Y2ScSi6 in P6/mmm by HSE06 => cell volume 164.8 Å³, number of formula units Z 1, volume per atom 18.31 Å³
NbAg in R-3m by PBE => volume of the conventional unit cell (hexagonal axes) 107.6 Å³, number of atoms in the cell 6